{"compound": "NaNb₃B₈", "space_group": "P6/mmm", "method": "DFT (r2SCAN)", "theoretical band gap Eg [eV]": 0.00}
{"compound": "CrTiO₄", "space_group": "Cmmm", "method": "r2SCAN+rVV10", "ρ [g/cm^3]": 4.57, "ΔE vs. competing phases [meV per atom]": 51, "cohesive energy [eV atom⁻¹]": 6.10, "DOS at the Fermi level [per eV per atom]": 0.14}
{"compound": "magnesium cobalt sulfide", "space_group": "Fd3̄m", "method": "DFT (r2SCAN)", "atomic volume [A^3/atom]": 16.6}
{"compound": "ordered Mg₀.₂₅Cd₀.₇₅Te", "space_group": "Cm", "method": "PET-OMAD-S (machine-learned potential)", "aggregate shear-wave velocity VS [km/s]": 1.524, "Debye temperature from elastic wave velocities [K]": 157.5}